First-principles data

According to r²SCAN, Mn2ScGeC (space group Cmcm, No. 63) has a bulk resistivity times mean free path along the axis where the product is largest of 74.4 ×10⁻¹⁶ Ω m².
At the r2SCAN+rVV10 level, RhKP (space group P4/nmm, No. 129) shows a bulk resistivity times mean free path along the axis where the product is largest of 297 ×10⁻¹⁶ Ω m².
According to r²SCAN, CoNbB (space group Pnma, No. 62) has a bulk resistivity times mean free path along the axis where the product is largest of 14.0 ×10⁻¹⁶ Ω m² and a spin polarisation of the current of -14 %.
According to r²SCAN, Ag4Mg4La5 (space group I4/m, No. 87) has a bulk resistivity times mean free path along the axis where the product is largest of 25.5 ×10⁻¹⁶ Ω m².